Calculated properties

Task: estimate the PET-OMat-S (machine-learned potential) result for FeAl in Imma.
Answer: unit cell volume 99.91 Å³ and number of formula units Z 4